{"formula": "NpSeBr9", "sg": "P21/m", "xc": "r2SCAN+rVV10", "average Bader volume per Np atom [Å3]": 18.2, "average Bader volume per Se atom [Å3]": 17.6, "average Bader volume per Br atom [Å3]": 36.6}
{"formula": "Ba2TiTaO6", "sg": "P4/mmm", "xc": "r2SCAN meta-GGA", "mean atomic volume [Å3/atom]": 13.3}
{"formula": "Nb4VIr5", "sg": "P4/mmm", "xc": "r2SCAN meta-GGA", "Fermi-level DOS including spin-orbit effects [per eV per atom]": 0.74, "E_coh with spin-orbit coupling [eV atom⁻¹]": 6.79}
{"formula": "BaGa2O4", "sg": "P6322", "xc": "r2SCAN meta-GGA", "formation energy relative to the convex hull [meV atom⁻¹]": 29, "atomisation energy per atom [eV atom⁻¹]": 5.15, "ρ [g/cc]": 5.08}
{"formula": "cubic Ge (111) with a hexagonal Os (0001) overlayer, coincidence cell 2", "lab value": "Os on Ge: Schottky barrier for electrons 0.4 eV (300 K, n-type, highest reported value)", "xc": "r2SCAN+rVV10 with HSE06 band edges", "remark": "this method failed a lab check: a barrier's change between two metals on one substrate", "Ec − EF at the interface [eV]": 0.769, "EF − Ev at the interface [eV]": -0.0981}
{"formula": "LaNiSn3", "sg": "I4mm", "xc": "r2SCAN+rVV10", "mean atomic volume [Å3/atom]": 23.8}
{"formula": "Sr2NiTeO6", "sg": "I4/m", "xc": "r2SCAN+U", "highest spin moment in any atom-centred sphere [μ_B]": 1.71}
{"formula": "Rb2Yb2SbAs", "sg": "P4mm", "xc": "r2SCAN+rVV10 shifted to the HSE06 gap", "no(589 nm)": 3.11, "refractive index n in the crystallographic c direction at λ = 589 nm": 2.81}
{"formula": "Ag4InGa5", "sg": "Cm", "case": "in the Pd4InGa5 lattice", "xc": "DFT (PBEsol)", "electronic density of states near the Fermi level (within about 0.2 eV) [states/eV per atom]": 0.310}
{"formula": "VNi2 deposited on β-Ga2O3 (010)", "xc": "r2SCAN meta-GGA", "interfacial energy γ [J m-2]": 1.57}
{"formula": "Sr24MnIr7O48", "sg": "P-1", "xc": "r2SCAN meta-GGA", "remark": "the magnetic order is undecided", "magnetic moment per atom [μB per atom]": 0.07}
{"formula": "AgGaGeSe4", "sg": "I-4", "xc": "r2SCAN+rVV10", "K0 [GPa]": 39}
{"formula": "RuPdAl2", "sg": "P4/mmm", "xc": "r2SCAN meta-GGA", "average Bader volume per Ru atom [Å3]": 22.8, "average Bader volume per Pd atom [Å3]": 20.8, "average Bader volume per Al atom [Å3]": 5.5}
{"formula": "Na2LiAgP2O7", "sg": "C2221", "xc": "HSE06 hybrid DFT", "theoretical energy gap [eV]": 4.80}
{"formula": "Mo2P3", "sg": "P-6m2", "xc": "r2SCAN meta-GGA", "mean atomic volume [Å3/atom]": 15.6}
{"formula": "ZrPt3Se5Te3", "sg": "P3m1", "xc": "HSEsol", "theoretical energy gap [eV]": 0.00}